Computed values

DFT (PBEsol) gives trigonal Mg3Sb2 a unit-cell volume of 129.1 Å³ and a number of formula units Z of 1. DFT (PBEsol) gives Mg5CdS6 in P31m a unit cell volume of 274.5 Å³, a number of formula units Z of 1 and a volume per atom of 22.88 Å³. r2SCAN+D3(BJ)-ATM gives Mo3S5Se in P3m1 a unit cell volume of 166.6 Å³ and a number of atoms in the cell of 9. Stillinger-Weber (force field) predicts that CdHgZn2S4 in P3m1 has a volume of the unit cell of 177.9 Å³ and a number of formula units Z of 1. HSE06+D3(BJ) predicts that InGaBi2S2 in Cm has a cell volume of 317.3 Å³ and a number of formula units Z of 2. r2SCAN meta-GGA predicts that Y2Fe2Ga in Immm has a cell volume of 197.2 Å³ and a number of formula units Z of 2. DFT (PBEsol) gives LaPdGaN in P4/nmm a cell volume (8 atoms) of 137.1 Å³. r2SCAN meta-GGA predicts that ScTaRu2 in P4/mmm has a unit cell volume of 64.08 Å³ and a number of atoms in the cell of 4. HSE06 hybrid DFT gives SrHgCd2GeS6 in Cc a unit cell volume (Z = 4) of 1144 Å³. r2SCAN meta-GGA gives Nd(S2O7)(HSO4) in P21/c a unit-cell volume of 876.2 Å³ and a number of atoms in the cell of 64. r2SCAN meta-GGA predicts that MgHg4Se5 in I-4 has a conventional cell volume of 577.0 Å³, a number of formula units Z of 2 and a volume per atom of 28.85 Å³. r2SCAN meta-GGA gives DyNiGe3 in Cmmm a cell volume of 355.4 Å³ and a number of formula units Z of 4. PET-OMAD-S (machine-learned potential) gives In5Al3P4Sb4 in R3m a cell volume V (hexagonal axes) of 1330 Å³ and a number of formula units Z of 3. PET-OMat-S (machine-learned potential) predicts that Li4In3Ga in P4/mmm (remark: doubtful: it relaxed to a cell whose proportions differ from the given one's by over 8%) has a unit cell volume of 149.6 Å³, a number of formula units Z of 1 and a volume per atom of 18.70 Å³. r2SCAN+rVV10 predicts that Te2Se in R3m has a cell volume V (hexagonal axes) of 278.6 Å³, a number of atoms in the cell of 9 and a volume per atom of 30.95 Å³. DFT (PBEsol) predicts that In2Ga3Al3N8 in P3m1 has a unit-cell volume of 192.0 Å³ and a number of formula units Z of 1.